{"formula": "tetragonal Au3Pd4Sc", "sg": "I4/mmm", "xc": "DFT-r2SCAN", "remark": "metallic, and in good metals electrons carry most of the heat", "bulk-to-shear modulus ratio": 3.40, "longitudinal sound velocity [km/s]": 4.06, "shear-wave speed c_s [km/s]": 1.86, "Debye-averaged speed of sound [km/s]": 2.10, "characteristic Debye temperature Θ [K]": 247, "κ_min [W/mK]": 0.67}
{"formula": "LiMnCrO4", "sg": "P4122", "xc": "r²SCAN+U", "total magnetic moment per atom [μ_B/atom]": 0.00}
{"formula": "Ti4Rh3", "sg": "R-3", "xc": "DFT-r2SCAN", "mean Bader atomic volume of titanium [Å³]": 10.4, "mean Bader atomic volume of rhodium [Å³]": 20.7}
{"formula": "marcasite-type RuSb2", "case": "C atom occupying a Sb lattice site (C(Sb)), growth conditions most conducive to defect formation", "xc": "r²SCAN with HSE06 band edges", "remark": "further charges may be stable", "charge-state +3 formation energy (E_F at the VB maximum) [eV]": 3.73, "charge-state +2 formation energy (E_F at the VB maximum) [eV]": 3.27, "charge-state +1 formation energy (E_F at the VB maximum) [eV]": 2.92, "charge-state -1 formation energy (E_F at the VB maximum) [eV]": 4.07}
{"formula": "SrSn(001) on top of hexagonal Si3N4(10-10)", "xc": "r²SCAN+rVV10", "remark": "this method failed a lab check: work of separation", "work per unit area to separate the interface into two free surfaces [J/m^2]": 1.63}
{"formula": "hexagonal LaBr3", "sg": "P63/m", "case": "free holes", "xc": "HSE06 with spin–orbit coupling", "thermoelectric power (TEP) at 900 K with doping of 1e+18 per cubic centimetre [μV/K]": 750, "thermoelectric power (TEP) at 900 K with doping of 1e+19 per cubic centimetre [μV/K]": 552, "thermoelectric power (TEP) at 900 K with doping of 1e+20 per cubic centimetre [μV/K]": 354, "thermoelectric power (TEP) at 900 K with doping of 1e+21 per cubic centimetre [μV/K]": 165}
{"formula": "trigonal UInRbCl6", "sg": "P-31c", "xc": "r²SCAN+U", "avg. Bader charge (Rb) [e]": 0.90, "avg. Bader charge (In) [e]": 0.83, "avg. Bader charge (U) [e]": 2.44, "avg. Bader charge (Cl) [e]": -0.69}
{"formula": "RbTl2UI8", "sg": "P-1", "xc": "r²SCAN+U", "V_zz(Rb) [×10²¹ V/m²]": -3.12, "Rb-site field-gradient asymmetry parameter": 0.66, "absolute value of the nuclear quadrupole coupling constant of rubidium [MHz]": 10.1, "Rb NQR frequency ν_NQR (highest line) [MHz]": 5.39, "V_zz(Tl) [×10²¹ V/m²]": 21.4, "Tl-site field-gradient asymmetry parameter": 0.52}
{"formula": "Lu2CuAu", "sg": "Fm-3m", "xc": "DFT-r2SCAN", "lowest Γ-point phonon frequency excluding acoustic modes (imaginary reported as negative) [cm^-1]": 66.36}
{"formula": "orthorhombic In2Te3", "sg": "Imm2", "xc": "r²SCAN+rVV10 and r²SCAN", "remark": "signs depend on the cell's orientation", "piezoelectric charge constant (d15) [pC/N]": -3.0, "piezoelectric charge constant (d24) [pC/N]": 13.0, "piezoelectric charge constant (d31) [pC/N]": -1.6, "piezoelectric charge constant (d32) [pC/N]": 3.8, "piezoelectric charge constant (d33) [pC/N]": 2.5}
{"formula": "triclinic C24H20Cl2CuN4O4", "sg": "P-1", "xc": "r²SCAN+rVV10", "total magnetic moment per atom [μ_B/atom]": 0.02}
{"formula": "monoclinic KRbSb2S4", "sg": "C2", "xc": "r²SCAN+rVV10", "formation enthalpy [eV atom⁻¹]": -0.86}